Simulation summary

Within DFT (r2SCAN), Ni3In7 (Im-3m) (remark: metallic, and in good metals electrons carry most of the heat) is found to have a Pugh's ratio B/G of 1.84, a P-wave velocity V_P of 4.25 km/s, a transverse speed of sound of 2.39 km/s, a Debye sound velocity v_D of 2.65 km/s, a T_D of 294 K and a glass limit of κ_lat of 0.70 W/m·K.

Within r2SCAN+rVV10, SbO2H5Cl6 (C2/c) is found to have a Pugh's ratio B/G of 2.20, a P-wave velocity V_P of 2.87 km/s, a transverse speed of sound of 1.53 km/s, a Debye sound velocity v_D of 1.71 km/s, a T_D of 197 K and a glass limit of κ_lat of 0.50 W/m·K.

Within DFT (r2SCAN), monoclinic Sc₆Ge₂AsTe₃ (C2/m) (remark: metallic, and in good metals electrons carry most of the heat) is found to have a Pugh's ratio B/G of 1.52, a P-wave velocity V_P of 5.20 km/s, a transverse speed of sound of 3.08 km/s, a Debye sound velocity v_D of 3.41 km/s, a T_D of 356 K and a glass limit of κ_lat of 0.78 W/m·K.

rhombohedral MgZn₃Sb₃ (R3̄) was studied in DFT (r2SCAN) (remark: metallic, and in good metals electrons carry most of the heat), where its Pugh's ratio B/G equals 2.58, its P-wave velocity V_P equals 3.32 km/s, its transverse speed of sound equals 1.68 km/s, its Debye sound velocity v_D equals 1.88 km/s, its T_D equals 194 K and its glass limit of κ_lat equals 0.44 W/m·K.

monoclinic Fe₆Zn₂CN (C2/m) was studied in DFT (r2SCAN) (remark: metallic, and in good metals electrons carry most of the heat), where its Pugh's ratio B/G equals 1.90, its P-wave velocity V_P equals 6.20 km/s, its transverse speed of sound equals 3.45 km/s, its Debye sound velocity v_D equals 3.84 km/s, its T_D equals 511 K and its glass limit of κ_lat equals 1.5 W/m·K.

orthorhombic Sc₄ON (Imma) was studied in DFT (r2SCAN) (remark: metallic, and in good metals electrons carry most of the heat), where its Pugh's ratio B/G equals 1.83, its P-wave velocity V_P equals 7.21 km/s, its transverse speed of sound equals 4.05 km/s, its Debye sound velocity v_D equals 4.51 km/s, its T_D equals 537 K and its glass limit of κ_lat equals 1.4 W/m·K.

Within DFT (r2SCAN), La2Pt6SnB (R-3m) (remark: metallic, and in good metals electrons carry most of the heat) is found to have a Pugh's ratio B/G of 2.79, a P-wave velocity V_P of 3.87 km/s, a transverse speed of sound of 1.91 km/s, a Debye sound velocity v_D of 2.14 km/s, a T_D of 237 K and a glass limit of κ_lat of 0.59 W/m·K.

rhombohedral GaRhO₃ (R3̄) was studied in DFT (r2SCAN), where its Pugh's ratio B/G equals 2.56, its P-wave velocity V_P equals 7.06 km/s, its transverse speed of sound equals 3.58 km/s, its Debye sound velocity v_D equals 4.01 km/s, its T_D equals 551 K and its glass limit of κ_lat equals 1.7 W/m·K.